According to PET-OMat-S (machine-learned potential), SnSi2Ge3 (P1, No. 1) has a unit-cell volume of 146.1 Å³ and a number of atoms in the cell of 6.